| compound | theory | result |
|---|---|---|
| rhombohedral Bi₂Te₂Se (0001)/cubic Si (111) | r2SCAN+rVV10 | shortest interatomic distance across the interface 2.60 Å |
| tetragonal NbAs (001)/cubic MgAl₂O₄ (100) | r2SCAN+rVV10 | shortest interatomic distance across the interface 1.97 Å |
| tetragonal AgLaOS (001)/monoclinic In₂Si₂O₇ (110) | r2SCAN+rVV10 | shortest interatomic distance across the interface 2.22 Å; interface dipole Δ -0.78 eV |
| P-4m2 AlInP2(001) [zincblende (100)] on I-42d ZnSnAs2(100), fit 4 | r2SCAN+rVV10 | shortest interatomic distance across the interface 2.35 Å |
| cubic RuAl (110)/rhombohedral B₆P (101̄1), coincidence cell 2 | r2SCAN+rVV10 | shortest interatomic distance across the interface 2.20 Å; interface dipole Δ -0.893 eV |
| Im-3m Fe(100) on Fm-3m MgS(100) | r2SCAN+rVV10 | shortest interatomic distance across the interface 2.45 Å; interface dipole Δ 0.873 eV |
| P-421c Pd4Se(110) on P-3m1 BaMg2As2(10-11) | r2SCAN+rVV10 | shortest interatomic distance across the interface 2.43 Å; interface dipole Δ 1.35 eV |
| cubic HoMg (110)/orthorhombic RuAs₂ (010) | r2SCAN+rVV10 | shortest interatomic distance across the interface 2.56 Å; interface dipole Δ -1.19 eV |
| hexagonal PtSn (101̄1)/cubic AlSb (110) | r2SCAN+rVV10 | shortest interatomic distance across the interface 2.42 Å; interface dipole Δ 0.34 eV |
| cubic TiN (100)/rhombohedral RbHoSe₂ (0001) | r2SCAN+rVV10 | shortest interatomic distance across the interface 3.33 Å; interface dipole Δ 1.10 eV |
| orthorhombic NiSi (011)/rhombohedral CdCl₂ (0001), coincidence cell 2 | r2SCAN+rVV10 | shortest interatomic distance across the interface 3.19 Å; interface dipole Δ 0.397 eV |
| tetragonal ZrSiSe (001)/orthorhombic ScAlN₂ (010) [wurtzite (10-10)] | r2SCAN+rVV10 | shortest interatomic distance across the interface 2.87 Å; interface dipole Δ 1.20 eV |
| Cmce CoGe2(110) on P63mc ZnO(10-10) | r2SCAN+rVV10 | shortest interatomic distance across the interface 1.87 Å; interface dipole Δ 0.04 eV |
| monoclinic BaO₂H₂ (001)/cubic Si (111) | r2SCAN+rVV10 | shortest interatomic distance across the interface 1.67 Å |
| hexagonal LaCu₂ (0001)/orthorhombic Sb₂S₃ (100) | r2SCAN+rVV10 | shortest interatomic distance across the interface 2.24 Å; interface dipole Δ -2.19 eV |
| W (110) (Im3̄m)/cubic ThO₂ (111), coincidence cell 2 | r2SCAN+rVV10 | shortest interatomic distance across the interface 2.07 Å; interface dipole Δ 1.98 eV |
| tetragonal TiAl₃ (112)/monoclinic ScAl₃N₄ (010) [wurtzite (11-20)] | r2SCAN+rVV10 | shortest interatomic distance across the interface 1.93 Å; interface dipole Δ 1.43 eV |
| hexagonal CrSb (101̄0)/trigonal Ba₃MgNb₂O₉ (112̄0) | r2SCAN+rVV10 | shortest interatomic distance across the interface 1.86 Å; interface dipole Δ 1.96 eV |
| cubic LaPt₂ (100)/tetragonal NbAs (001) | r2SCAN+rVV10 | shortest interatomic distance across the interface 2.58 Å |
| monoclinic TaSe₃ (102̄)/tetragonal ZnSnP₂ (110) | r2SCAN+rVV10 | shortest interatomic distance across the interface 2.31 Å; interface dipole Δ 0.13 eV |
| hexagonal YCu₅ (101̄0)/hexagonal AlN (101̄0), coincidence cell 2 | r2SCAN+rVV10 | shortest interatomic distance across the interface 2.24 Å; interface dipole Δ -0.473 eV |
| tetragonal Ta₂B (001)/orthorhombic Sr₃Sn₂O₇ (100) | r2SCAN+rVV10 | shortest interatomic distance across the interface 2.06 Å; interface dipole Δ 4.10 eV |
| hexagonal Pd₂Si (101̄0)/tetragonal BaTiO₃ (110) | r2SCAN+rVV10 | shortest interatomic distance across the interface 1.67 Å; interface dipole Δ 1.08 eV |
| trigonal Sc₂C (0001)/cubic InP (110) | r2SCAN+rVV10 | shortest interatomic distance across the interface 2.58 Å; interface dipole Δ -0.35 eV |
| tetragonal NbGa₃ (001)/cubic InP (100) | r2SCAN+rVV10 | shortest interatomic distance across the interface 2.40 Å |
| hexagonal CrSb (101̄0)/tetragonal AgLaOS (001) | r2SCAN+rVV10 | shortest interatomic distance across the interface 2.69 Å; interface dipole Δ 0.776 eV |
| P21 HfZrO4(001) [ferroelectric hafnia (100)] on Fd-3m Ca2Ta2O7(100) | r2SCAN+rVV10 | shortest interatomic distance across the interface 2.02 Å; interface dipole Δ -0.838 eV |
| I41/amd YSi2(001) on Pnma GaO2H(100) | r2SCAN+rVV10 | shortest interatomic distance across the interface 2.38 Å; interface dipole Δ 0.81 eV |
| hexagonal Ti₃Al (0001)/rhombohedral Bi₂Te₃ (0001) | r2SCAN+rVV10 | shortest interatomic distance across the interface 2.68 Å |
| cubic LuMg (100)/monoclinic HfZrO₄ (001) [ferroelectric hafnia (100)] | r2SCAN+rVV10 | shortest interatomic distance across the interface 2.15 Å; interface dipole Δ -0.68 eV |
| P4/mbm Ta3B2(111) on P63/mmc LaSeF(10-12), fit 2 | r2SCAN+rVV10 | shortest interatomic distance across the interface 2.23 Å; interface dipole Δ 1.70 eV |
| rhombohedral YOF (0001)/cubic BP (111)B | r2SCAN+rVV10 | shortest interatomic distance across the interface 3.02 Å |